With r²SCAN+rVV10, we obtain for monoclinic silicon ditelluride in P2<sub>1</sub>/c (calculated at 300 K) a lattice thermal conductivity (a) of 0.65 W/(m K), a lattice thermal conductivity (b) of 1.6 W/(m K) and a lattice thermal conductivity (c) of 2.0 W/(m K).

With r²SCAN, we obtain for monoclinic TiSi<sub>2</sub>O<sub>6</sub> in C2/c (calculated at 600 K) a lattice thermal conductivity of 5.2 W/(m K), an isotopically pure lattice thermal conductivity of 5.2 W/(m K), a lattice thermal conductivity in 100 nm grains of 4.3 W/(m K), a lattice thermal diffusivity of 1.7 mm²/s, an isochoric heat capacity of 3.05 MJ/(m³ K) and a heat capacity weighted anharmonic linewidth percent of frequency of 2.7.

Calculations on cubic cobalt indate in Fd-3m (calculated at 600 K) with r²SCAN+U yield a lattice thermal conductivity of 10 W/(m K), an isotopically pure lattice thermal conductivity of 10 W/(m K), a lattice thermal conductivity in 100 nm grains of 5.3 W/(m K), a lattice thermal diffusivity of 3.3 mm²/s, an isochoric heat capacity of 3.05 MJ/(m³ K) and a heat capacity weighted anharmonic linewidth percent of frequency of 3.1.

Calculations on monoclinic Sc<sub>4</sub>SeS<sub>5</sub> in C2/m (calculated at 600 K) with r²SCAN yield a lattice thermal conductivity of 2.6 W/(m K), an isotopically pure lattice thermal conductivity of 2.6 W/(m K), a lattice thermal conductivity in 100 nm grains of 2.1 W/(m K), a lattice thermal diffusivity of 1.4 mm²/s, an isochoric heat capacity of 1.82 MJ/(m³ K) and a heat capacity weighted anharmonic linewidth percent of frequency of 3.3.